[DFT (r2SCAN)] AlLaPd2 [P63/mmc, hexagonal]: energy above hull = 0.0 meV/atom, cohesive energy = 4.83 eV/atom, states at Fermi level = 0.51 per eV per atom, unenhanced Sommerfeld coefficient = 4.80 mJ/(mol K²), density = 7.55 g/cm³
[DFT (r2SCAN)] Sc5Te3 [P63/mcm]: energy above hull = 110 meV/atom, cohesive energy = 4.29 eV/atom, states at Fermi level = 0.55 per eV per atom, unenhanced Sommerfeld coefficient = 10.40 mJ/(mol K²), density = 5.54 g/cm³, formation energy with spin-orbit coupling = -0.910 eV/atom
[DFT (r2SCAN)] HfZrCo [Fmmm]: energy above hull = 87 meV/atom, cohesive energy = 5.78 eV/atom, states at Fermi level = 0.74 per eV per atom, unenhanced Sommerfeld coefficient = 5.22 mJ/(mol K²), density = 9.96 g/cm³, formation energy with spin-orbit coupling = -0.193 eV/atom
[DFT (r2SCAN)] ScTi2N2 [Immm]: energy above hull = 49 meV/atom, cohesive energy = 6.29 eV/atom, states at Fermi level = 0.51 per eV per atom, unenhanced Sommerfeld coefficient = 6.00 mJ/(mol K²), density = 4.54 g/cm³
[DFT (r2SCAN)] InPdTe [F-43m, cubic]: energy above hull = 140 meV/atom, cohesive energy = 3.28 eV/atom, states at Fermi level = 0.45 per eV per atom, unenhanced Sommerfeld coefficient = 3.18 mJ/(mol K²), density = 8.06 g/cm³, formation energy with spin-orbit coupling = -0.349 eV/atom
[DFT (r2SCAN)] InMg2Y3 [P-3m1, trigonal]: energy above hull = 0.0 meV/atom, cohesive energy = 3.35 eV/atom, states at Fermi level = 0.79 per eV per atom, unenhanced Sommerfeld coefficient = 11.16 mJ/(mol K²), density = 4.40 g/cm³
[DFT (r2SCAN)] Sr2MgZn3Si4 [P-4m2]: energy above hull = 49 meV/atom, cohesive energy = 3.16 eV/atom, states at Fermi level = 0.20 per eV per atom, unenhanced Sommerfeld coefficient = 4.7 mJ/(mol K²), density = 4.24 g/cm³
[DFT (r2SCAN)] Cs2YHg3F12 [R-3m]: energy above hull = 70 meV/atom, cohesive energy = 3.42 eV/atom, states at Fermi level = 0.19 per eV per atom, unenhanced Sommerfeld coefficient = 7.9 mJ/(mol K²), density = 4.97 g/cm³, formation energy with spin-orbit coupling = -2.451 eV/atom
[DFT (r2SCAN)] Ga4Ni2RhSr [R-3m, rhombohedral]: energy above hull = 77 meV/atom, cohesive energy = 3.98 eV/atom, states at Fermi level = 0.42 per eV per atom, unenhanced Sommerfeld coefficient = 7.92 mJ/(mol K²), density = 7.11 g/cm³
[DFT (r2SCAN)] B2 PdZr: energy above hull = 103 meV/atom, cohesive energy = 5.47 eV/atom, states at Fermi level = 1.08 per eV per atom, unenhanced Sommerfeld coefficient = 5.12 mJ/(mol K²), density = 8.82 g/cm³
[DFT (r2SCAN)] Al3CoCu2HfZr2 [Amm2, orthorhombic]: energy above hull = 4 meV/atom, cohesive energy = 5.06 eV/atom, states at Fermi level = 0.69 per eV per atom, unenhanced Sommerfeld coefficient = 14.58 mJ/(mol K²), density = 7.20 g/cm³, formation energy with spin-orbit coupling = -0.498 eV/atom
[DFT (r2SCAN)] HfNbTi [C2/m, monoclinic]: energy above hull = 69 meV/atom, cohesive energy = 5.77 eV/atom, states at Fermi level = 1.05 per eV per atom, unenhanced Sommerfeld coefficient = 7.44 mJ/(mol K²), density = 9.17 g/cm³, formation energy with spin-orbit coupling = 0.057 eV/atom
[DFT (r2SCAN)] As4Hf2Ni3PdZr [Pm, monoclinic]: energy above hull = 28 meV/atom, cohesive energy = 5.18 eV/atom, states at Fermi level = 0.12 per eV per atom, unenhanced Sommerfeld coefficient = 3.1 mJ/(mol K²), density = 9.39 g/cm³, formation energy with spin-orbit coupling = -0.822 eV/atom
[DFT (r2SCAN)] AuIn3Sr4 [P4/mmm, tetragonal]: energy above hull = 46 meV/atom, cohesive energy = 2.81 eV/atom, states at Fermi level = 0.54 per eV per atom, unenhanced Sommerfeld coefficient = 10.16 mJ/(mol K²), density = 5.81 g/cm³, formation energy with spin-orbit coupling = -0.584 eV/atom
[DFT (r2SCAN)] Au3Ba2Ga4In [P-4m2, tetragonal]: energy above hull = 16 meV/atom, cohesive energy = 3.41 eV/atom, states at Fermi level = 0.47 per eV per atom, unenhanced Sommerfeld coefficient = 11.1 mJ/(mol K²), density = 8.95 g/cm³, formation energy with spin-orbit coupling = -0.615 eV/atom
[r2SCAN+rVV10] Ag2TaBr8 [P2/m]: energy above hull = 52 meV/atom, cohesive energy = 3.10 eV/atom, states at Fermi level = 0.14 per eV per atom, unenhanced Sommerfeld coefficient = 3.6 mJ/(mol K²), density = 5.40 g/cm³, formation energy with spin-orbit coupling = -0.687 eV/atom
[DFT (r2SCAN)] Ba2CdO6Ru [C2/m, monoclinic]: energy above hull = 6 meV/atom, cohesive energy = 4.84 eV/atom, states at Fermi level = 0.75 per eV per atom, unenhanced Sommerfeld coefficient = 17.7 mJ/(mol K²), density = 6.77 g/cm³
[DFT (r2SCAN)] Er5Tl3 [P63/mcm, hexagonal] (remark: 4f levels left out): energy above hull = 6 meV/atom, states at Fermi level = 1.00 per eV per atom, unenhanced Sommerfeld coefficient = 18.96 mJ/(mol K²), density = 10.77 g/cm³, formation energy with spin-orbit coupling = -0.476 eV/atom
[r2SCAN+rVV10] Ba6Br3S2Sb [C2/m, monoclinic]: energy above hull = 11 meV/atom, cohesive energy = 4.29 eV/atom, states at Fermi level = 0.35 per eV per atom, unenhanced Sommerfeld coefficient = 9.8 mJ/(mol K²), density = 4.80 g/cm³, formation energy with spin-orbit coupling = -2.061 eV/atom
[DFT (r2SCAN)] MgP3Rh4Sr2 [P-4m2, tetragonal]: energy above hull = 101 meV/atom, cohesive energy = 4.63 eV/atom, states at Fermi level = 0.41 per eV per atom, unenhanced Sommerfeld coefficient = 9.7 mJ/(mol K²), density = 6.76 g/cm³
[DFT (r2SCAN)] Y6AuZn5 [Cmmm]: energy above hull = 6 meV/atom, cohesive energy = 3.44 eV/atom, states at Fermi level = 0.76 per eV per atom, unenhanced Sommerfeld coefficient = 21.4 mJ/(mol K²), density = 6.45 g/cm³, formation energy with spin-orbit coupling = -0.484 eV/atom
[DFT (r2SCAN)] SbZn2 [C2/m, monoclinic]: energy above hull = 157 meV/atom, cohesive energy = 1.72 eV/atom, states at Fermi level = 0.32 per eV per atom, unenhanced Sommerfeld coefficient = 2.28 mJ/(mol K²), density = 7.02 g/cm³, formation energy with spin-orbit coupling = 0.108 eV/atom
[DFT (r2SCAN)] CrV3W4 [P4/mmm, tetragonal]: energy above hull = 42 meV/atom, cohesive energy = 6.21 eV/atom, states at Fermi level = 0.51 per eV per atom, unenhanced Sommerfeld coefficient = 9.68 mJ/(mol K²), density = 13.73 g/cm³, formation energy with spin-orbit coupling = -0.032 eV/atom
[DFT (r2SCAN)] Ca6NZn16 [Im-3m, cubic]: energy above hull = 11 meV/atom, cohesive energy = 2.12 eV/atom, states at Fermi level = 0.58 per eV per atom, unenhanced Sommerfeld coefficient = 31.5 mJ/(mol K²), density = 5.28 g/cm³